Ca2Bi2Se5 in P-3m1, no. 164, interstitial Se
functional: r²SCAN+rVV10 with HSE06 band edges
transition level ε(2+/0) measured from the VBM: 0.39 eV
transition level ε(2+/0) measured down from the CBM: 1.05 eV